Computed values

cubic Zr3TiO8 [Ia-3] by HSE06 hybrid DFT → net magnetic moment μ 0.00 μ_B/atom
monoclinic Mg3Cu2ZnO6 [Pm] by DFT-LDA → net magnetic moment μ 0.00 μ_B/atom